| formula | symmetry | theory | result |
|---|---|---|---|
| rhombohedral AcBeH5 | R-3c, no. 167 | r²SCAN | electron mass (in the ab plane) 2.0 m_e; electron mass (along c) 0.71 m_e |
| triclinic AuAlTe2 | P1, no. 1 | r²SCAN+rVV10 | electron mass (at 4° from [011]) 0.36 m_e; electron mass (at 23° from [11−1]) 0.65 m_e; electron mass (at 8° from [1−11]) 0.98 m_e |
| orthorhombic K2SnCl4·H2O | Pnma, no. 62 | r²SCAN | electron mass (along b) 0.60 m_e; electron mass (along a) 2.5 m_e; electron mass (along c) 3.3 m_e |
| monoclinic Rb3SmEr2S6 | C2/m, no. 12 | r²SCAN+rVV10 | electron mass (along b) 0.49 m_e; electron mass (along a) 0.49 m_e; electron mass (normal to the ab plane) 0.67 m_e |
| trigonal CsRbHfF6 | P-31c, no. 163 | r²SCAN | electron mass (in the ab plane) 0.61 m_e; electron mass (along c) 0.54 m_e |
| triclinic C15H12BrFN2O4 | P1, no. 1 | r²SCAN+rVV10 | electron mass (at 13° from [1−10]) 3.8 m_e; electron mass (at 24° from a) 12 m_e |
| monoclinic BaVF7 | P21/m, no. 11 | r²SCAN | electron mass (at 6° from c) 20 m_e |
| La2OSBr2 | Pmc21 | r²SCAN+rVV10 | electron mass (along c) 0.73 m_e; electron mass (along a) 0.79 m_e; electron mass (along b) 8.9 m_e |
| C18H8B2N4S4 | P-1 | r²SCAN+rVV10 | electron mass (at 7° from b) 3.7 m_e; electron mass (at 12° from the normal to the ab plane) 13 m_e; electron mass (at 2° from the normal to the bc plane) 40 m_e |
| tetragonal Li2AcInO4 | I-42m, no. 121 | r²SCAN | electron mass (in the ab plane) 0.48 m_e; electron mass (along c) 0.33 m_e |
| Ba2ZrW2N6 | R-3m | r²SCAN | electron mass (in the ab plane) 0.52 m_e; electron mass (along c) 0.38 m_e |
| monoclinic Cs3HoY2Se6 | C2/m, no. 12 | r²SCAN+rVV10 | electron mass (along a) 0.43 m_e; electron mass (along b) 0.44 m_e; electron mass (normal to the ab plane) 0.57 m_e |
| Ca3WO6 | P21/c | r²SCAN | electron mass (along b) 1.1 m_e; electron mass (at 6° from a) 1.3 m_e; electron mass (at 6° from the normal to the ab plane) 2.0 m_e |
| hexagonal LaHS | P63/mmc, no. 194 | r²SCAN | electron mass (in the ab plane) 0.49 m_e; electron mass (along c) 0.46 m_e |
| LiPaVO5 | C2/c | r²SCAN | electron mass (along b) 1.8 m_e; electron mass (at 14° from the normal to the bc plane) 2.6 m_e; electron mass (at 14° from c) 11 m_e |
| orthorhombic Li2PuO4 | Pnma, no. 62 | r²SCAN | electron mass (along c) 3.0 m_e; electron mass (along b) 5.5 m_e; electron mass (along a) 12 m_e |
| monoclinic CuPSe4 | C2/c, no. 15 | r²SCAN+rVV10 | electron mass (at 3° from a) 0.50 m_e; electron mass (along b) 0.94 m_e; electron mass (at 3° from the normal to the ab plane) 2.4 m_e |
| trigonal CaVSbO6 | P-31c, no. 163 | r²SCAN | electron mass (in the ab plane) 0.96 m_e; electron mass (along c) 13 m_e |
| monoclinic Cs2PuO2F4 | C2/m, no. 12 | r²SCAN | electron mass (along b) 36 m_e |
| monoclinic K2Zn2O3 | C2/m, no. 12 | r²SCAN | electron mass (at 7° from a) 0.32 m_e; electron mass (along b) 0.33 m_e; electron mass (at 7° from the normal to the ab plane) 0.46 m_e |
| tetragonal Sc2O2Se | I4/mmm, no. 139 | r²SCAN | electron mass (in the ab plane) 1.8 m_e |
| SrFe2(PO4)2 | P21/c | r²SCAN+U | electron mass (along b) 23 m_e |
| triclinic Pb2Cu7(AsO4)6 | P-1, no. 2 | r²SCAN | electron mass (at 11° from [110]) 4.8 m_e; electron mass (at 12° from c) 14 m_e; electron mass (at 25° from a) 21 m_e |
| monoclinic BaAgAsTe3 | P21/m, no. 11 | r²SCAN+rVV10 | electron mass (along b) 0.12 m_e; electron mass (at 2° from a) 0.50 m_e; electron mass (at 2° from the normal to the ab plane) 5.2 m_e |
| Cs3TlHg2Br8 | P-3m1 | r²SCAN+rVV10 | electron mass (in the ab plane) 0.36 m_e; electron mass (along c) 4.3 m_e |
| tetragonal Ba2Ca2BiSbO | I4mm, no. 107 | r²SCAN+rVV10 | electron mass (in the ab plane) 0.14 m_e; electron mass (along c) 1.2 m_e |
| orthorhombic strontium tantalum oxynitride | Pmn21, no. 31 | r²SCAN | electron mass (along a) 0.46 m_e; electron mass (along b) 0.54 m_e; electron mass (along c) 0.77 m_e |
| monoclinic AgCrO2F2 | P21/m, no. 11 | r²SCAN+U | electron mass (at 6° from the normal to the ab plane) 3.5 m_e; electron mass (along b) 7.7 m_e; electron mass (at 6° from a) 11 m_e |
| monoclinic KTcCl3 | C2/c, no. 15 | r²SCAN+rVV10 | electron mass (at 6° from the normal to the ab plane) 7.5 m_e; electron mass (along b) 49 m_e |
| rhombohedral K8HBr3Cl4 | R-3m, no. 166 | r²SCAN+rVV10 | electron mass (in the ab plane) 0.67 m_e; electron mass (along c) 0.69 m_e |
| C10H10N12O2Zn | P21/c | r²SCAN+rVV10 | electron mass (at 8° from the normal to the ab plane) 2.3 m_e; electron mass (at 8° from a) 6.5 m_e; electron mass (along b) 10 m_e |
| monoclinic Rb2Co2PdS4 | C2/m, no. 12 | r²SCAN | electron mass (at 7° from the normal to the bc plane) 1.2 m_e; electron mass (along b) 2.7 m_e; electron mass (at 7° from c) 3.8 m_e |